Calculations on cubic Ir2VMg (Fm-3m, No. 225) with DFT-PBEsol (remark: the magnetic order is undecided) yield a net magnetic moment per formula unit of 0.9 μB. With DFT (r2SCAN), we obtain for monoclinic CoCaO3 (C2/m, No. 12) a net moment per formula unit of 1.0 μB. With DFT (r2SCAN), we obtain for monoclinic PuCe2Ca3P6 (C2/m, No. 12) a net moment per formula unit of 0.00 μB. With DFT (LDA), we obtain for orthorhombic CoW7 (Cmmm, No. 65) (remark: another spin order may be lower) a magnetic moment per formula unit of 1.4 μB. With DFT (r2SCAN), we obtain for Rb3CuO3 (P63/m) (remark: the magnetic order is undecided) a net moment per formula unit of 2.00 μB. Calculations on Dy3Ga4 (Immm) with DFT (r2SCAN) (remark: 4f moments left out; the magnetic order is undecided) yield a total spin moment of 0.66 μB/formula unit. With r2SCAN+rVV10, we obtain for monoclinic MoHfSb4 (Cm, No. 8) a net magnetic moment per formula unit of 0.00 μB. Calculations on monoclinic Fe5MnNi6 (Cm, No. 8) with DFT-PBEsol (remark: another spin order may be lower) yield a net moment per formula unit of 19.06 μB. Calculations on tetragonal GaLa2KS5 (I4/mcm, No. 140) with r2SCAN+rVV10 yield a magnetic moment of 0.00 μB per formula unit. Calculations on monoclinic AsF6B (P2_1, No. 4) with r2SCAN+rVV10 yield a net magnetic moment of 0.00 μB per formula unit. Calculations on monoclinic Cr2LiF6 (Pc, No. 7) with r2SCAN+U yield a magnetic moment of 7.00 μB per formula unit. With DFT (r2SCAN), we obtain for tetragonal NiPt2Fe3 (P4/mmm, No. 123) (remark: not the ground state) a total spin moment of 10.87 μB per formula unit. With revPBE, we obtain for hexagonal CoAl (cobalt monoaluminide) (P-6m2, No. 187) (remark: another spin order may be lower) a magnetic moment of 0.70 μB/formula unit. Calculations on AuCd-type IrMo with DFT (r2SCAN) yield a magnetic moment of 0.00 μB per formula unit. Calculations on tetragonal IrTiF5 (P4/mmm, No. 123) with r2SCAN+U yield a net moment of 0.00 μB/formula unit. Calculations on tetragonal ZnCd4O5 (I4/m, No. 87) with r2SCAN+rVV10 yield a net magnetic moment per formula unit of 0.00 μB. With r2SCAN+rVV10, we obtain for Cs3ScBr6 (P21/c) a total spin moment of 0.00 μB/formula unit. Calculations on YSi2 (P6/mmm) with DFT (r2SCAN) yield a net moment of 0.00 μB/formula unit. With r2SCAN+rVV10, we obtain for monoclinic TaCsSe5 (P2_1, No. 4) a magnetic moment of 0.00 μB/formula unit. With r2SCAN+rVV10, we obtain for tetragonal Hg5Cu3Zr (I4mm, No. 107) a total spin moment of 0.00 μB per formula unit. Calculations on monoclinic Mn2LiF6 (P2_1/c, No. 14) with DFT-PBE yield a net moment of 9.0 μB per formula unit. Calculations on rhombohedral In2CuCoLi4 (R3m, No. 160) with RPBE yield a magnetic moment of 0.38 μB per formula unit. With r2SCAN+U, we obtain for monoclinic Cr3(PO4)2 (chromium(II) orthophosphate) (C2, No. 5) a total spin moment of 4.00 μB/formula unit. With r2SCAN+U, we obtain for rhombohedral VCrO3 (R32, No. 155) a net moment of 0.00 μB per formula unit. With DFT-PBE, we obtain for bunsenite (nickelous oxide) (remark: other calculations of this phase find no net moment) a net magnetic moment of 1.79 μB/formula unit. Calculations on tetragonal In4CdI6 (P4/mnc, No. 128) with r2SCAN+rVV10 yield a net moment of 0.00 μB/formula unit. Calculations on C15 Ir2Th with DFT (r2SCAN) yield a total magnetic moment of 0.00 μB/formula unit. Calculations on rhombohedral CrCoH6 (R-3, No. 148) with PBEsol+SOC (remark: another spin order may be lower) yield a total spin moment per formula unit of 3.00 μB. With DFT (LDA), we obtain for monoclinic WMoY2O8 (C2, No. 5) (remark: another spin order may be lower) a net moment per formula unit of 1.49 μB. Calculations on monoclinic VPtSbS6 (P2/m, No. 10) with r2SCAN+rVV10 yield a magnetic moment of 0.00 μB per formula unit. Calculations on monoclinic NaCuF3 (sodium trifluorocuprate) (P2_1/c, No. 14) with r2SCAN+U yield a net magnetic moment per formula unit of 0.00 μB. Calculations on orthorhombic Nb7Ge3 (Pnma, No. 62) with DFT (r2SCAN) yield a total spin moment of 0.00 μB/formula unit.